DFT results

When tetragonal Ag₃PdZn₄ (space group P4/mmm) is calculated with N12, the lowest zone-centre optic mode frequency (negative when imaginary) is 41.07 1/cm.
When tetragonal Al₂ScSn (space group P4/mmm) is calculated with PBEsol, the lowest zone-centre optic mode frequency (negative when imaginary) is 132.8 1/cm, the e-ph resistivity at 300 K (I ∥ ab) is 13.10 uOhm cm, the ρ_c (phonon-limited, 300 K) is 11.24 uOhm cm, the dimensionless electron–phonon coupling λ_el-ph is 0.501 and the conduction-electron mean free path at 300 K is 8.303 nm.